DFT results

compound  symmetry  functional  screening wavenumber [Å⁻¹]
ordered Sr$_{0.5}$Ca$_{0.5}$O$_2$  P4/mmm, no. 123  a fit to the RPA's screening (on r²SCAN's bands)  1.48
Ga$_2$Cu$_2$Li$_4$Cs$_4$Se$_5$S$_3$  C2, no. 5  a fit to the RPA's screening (on r²SCAN's bands)  1.20
Ca$_2$K$_2$NClF$_2$  R$\bar{3}$m, no. 166  a fit to the RPA's screening (on r²SCAN's bands)  1.32
KTmO2  P63/mmc  a fit to the RPA's screening (on r²SCAN's bands)  1.40
Ho$_3$ONSe$_2$  C2/m, no. 12  a fit to the RPA's screening (on r²SCAN's bands)  1.29
magnesium aluminum selenide (MgAl$_2$Se$_4$)  R$\bar{3}$m, no. 166  a fit to the RPA's screening (on r²SCAN's bands)  1.18
Tl3VO4  P63  a fit to the RPA's screening (on r²SCAN's bands)  1.23
ordered Mg$_{0.75}$Zn$_{0.25}$S  P$\bar{4}$3m, no. 215  a fit to the RPA's screening (on r²SCAN's bands)  1.21
aluminum telluride (Al$_2$Te$_3$)  Cc, no. 9  a fit to the RPA's screening (on r²SCAN's bands)  1.14
zinc hafnium titanium nitride (Zn$_2$HfTiN$_4$)  Pmn2$_1$, no. 31  a fit to the RPA's screening (on r²SCAN's bands)  1.40
P$_4$O$_7$Se  P$\bar{1}$, no. 2  a fit to the RPA's screening (on r²SCAN's bands)  1.30
CdGeO$_3$  C2/c, no. 15  a fit to the RPA's screening (on r²SCAN's bands)  1.39